{"formula": "GeO₄Pt", "sg": "C2/m, No. 12", "case": "at 300 K", "xc": "r2SCAN+rVV10", "lattice thermal conductivity (a) [W/(m K)]": 23, "lattice thermal conductivity (b) [W/(m K)]": 100, "lattice thermal conductivity (c) [W/(m K)]": 75}